{"formula": "orthorhombic Te₃TiU", "sg": "No. 63", "xc": "PBE", "net magnetic moment μ [μB/atom]": 0.75}
{"formula": "tetragonal potassium metavanadate (KVO₃)", "sg": "No. 99", "xc": "r²SCAN+rVV10", "crystallographic density D_x [g/cm3]": 3.56, "energy above the convex hull of competing phases [meV/atom]": 67, "atomisation energy per atom [eV atom⁻¹]": 5.38, "lab value": "KVO3 (orthorhombic, Pbcm): density 2.9 g/cm³ (directly measured)"}